DFT results

Q: What does DFT (PBEsol) give for Zr5GeTa2C2 [I4/mmm, #139]?
A: The unit-cell volume (Z = 2) is 349.4 Å³.

Q: What does r²SCAN+rVV10 give for Li2ZnSiS4 [Pc, #7]?
A: The unit-cell volume is 306.7 Å³ and the number of atoms in the cell is 16.